[DFT-r2SCAN] monoclinic Na2Cu2ThSe4 (C2/m, monoclinic): hull distance = 25 meV per atom, cohesive energy = 4.10 eV/atom, ρ = 5.69 g/cc, SOC-corrected formation energy = -1.213 eV/atom
[r2SCAN with HSE06 band edges] H-terminated diamond(110)–Re interface (remark: this method failed its lab check): ΦBn = 4.85 eV, ΦBp = 0.44 eV
[DFT-PBEsol] orthorhombic Zr2TiHfO8 (C222, orthorhombic): lowest optical phonon frequency at Γ (imaginary shown as negative) = 92.00 cm⁻¹
[DFT-r2SCAN] Ag4Al5 (C2/m): imaginary dielectric function ε2 (interband only) at 3 eV = 11, imaginary dielectric function ε2 (interband only) at 5 eV = 3.1
[PBEsol + SOC] cubic Ti7TaC8 (Fm-3m, cubic): phonon cutoff energy = 97 meV
[r2SCAN and HSE06] Cu2Zn3(SO4)2(OH)6·4H2O (P-1): frequency of the most intense IR-active phonon = 3271 cm⁻¹, integrated IR intensity (strongest peak) = 5737 km/mol, combined IR intensity of all vibrational modes = 28965 km/mol, highest infrared-active longitudinal optical mode frequency = 3764 cm⁻¹
[r2SCAN+U shifted to the HSE06 gap] monoclinic Mo2(PO4)(P2O7) (C2, monoclinic): refractive index n (λ → ∞) = 1.86, high-frequency relative permittivity = 3.48, index of refraction at 589 nm = 1.94, long-wavelength Δn = 0.131, birefringence Δn at 589 nm = 0.633, energy at which direct absorption first reaches 1 per micrometre = 1.38 eV
[r2SCAN+rVV10] rhombohedral Y8ZnGe3Te4 (R-3m, rhombohedral): D(EF) = 0.35 per eV per atom